We ran HSE on PdSnF6 in No. 225 and found that its unit-cell volume (Z = 4) is 565.4 Å³ and its volume per atom is 17.67 Å³.
When TiV5 in No. 10 is calculated with r2SCAN+SOC, the unit cell volume is 83.31 Å³ and the number of formula units Z is 1.
When RePd12 in No. 204 is calculated with r2SCAN-L, the unit cell volume (26 atoms) is 410.0 Å³ and the volume per atom is 15.77 Å³.
When LaRh2Si2N in I4/mmm is calculated with r²SCAN, the cell volume V is 190.2 Å³ and the number of formula units Z is 2.
We ran r2SCAN+U on NiFeSnO4 in No. 74 and found that its conventional cell volume is 326.2 Å³ and its number of atoms in the cell is 28.
When BaGeBi2 in Cmcm is calculated with r²SCAN, the unit cell volume is 518.0 Å³, the number of formula units Z is 4 and the volume per atom is 32.38 Å³.
When Ba3Ta6Si4O26 in No. 189 is calculated with HSE, the unit cell volume (Z = 1) is 547.6 Å³ and the volume per atom is 14.04 Å³.
We ran GGA-PBEsol on CdGa3 in No. 65 and found that its cell volume V is 149.8 Å³ and its number of atoms in the cell is 8.
We ran r²SCAN on GdMg2Ir in No. 63 and found that its volume of the unit cell (16 atoms) is 346.1 Å³ and its volume per atom is 21.63 Å³.
We ran PET-OMat-S (machine-learned potential) on RuZrWN2 in R3m and found that its unit cell volume (hexagonal axes, Z = 3) is 182.7 Å³.
We ran HSE on HfZr2C2 in No. 71 and found that its cell volume V is 153.1 Å³ and its number of atoms in the cell is 10.
We ran GGA-PBEsol on HfSi5N8 in I-4 and found that its cell volume is 295.6 Å³ and its number of atoms in the cell is 28.
We ran MACE-MPA-0 (machine-learned potential) on chalcopyrite AgGaSe2 in I-42d and found that its unit cell volume is 413.6 Å³ and its number of atoms in the cell is 16.
When Kr in No. 194 is calculated with r2SCAN+D4, the cell volume is 91.54 Å³ and the number of atoms in the cell is 2.
When HfNb2TiO8 in No. 25 is calculated with GGA-PBEsol, the unit cell volume (12 atoms) is 123.6 Å³.
When ordered Ga0.5Al0.5Sb in No. 115 is calculated with DFT-LDA, the volume of the conventional unit cell is 112.0 Å³ and the number of atoms in the cell is 4.
When Sc3Zn2InO8 in Cm is calculated with MACE-MPA-0 (machine-learned potential), the unit-cell volume (28 atoms) is 360.5 Å³.
When Ti2ZnN in P63/mmc is calculated with r²SCAN, the unit cell volume (Z = 2) is 104.1 Å³.
We ran HSE on LaSc3Se6 in No. 11 and found that its unit cell volume is 482.6 Å³ and its number of formula units Z is 2.
When Sr2Ca4TeSe5 in No. 5 is calculated with r2SCAN+D3(BJ), the unit-cell volume is 677.2 Å³ and the number of formula units Z is 2.
We ran GGA-PBEsol on TaZrV2N4 in Pmm2 and found that its conventional cell volume (Z = 1) is 79.54 Å³.
When Rb8SeSTe2 in No. 10 is calculated with WC, the unit cell volume (12 atoms) is 539.8 Å³ and the volume per atom is 44.98 Å³.
We ran r²SCAN on Mg2Ag3Sn2 in No. 71 and found that its conventional cell volume (Z = 2) is 297.5 Å³.
We ran r²SCAN on D022 VPt3 and found that its conventional cell volume (8 atoms) is 117.8 Å³.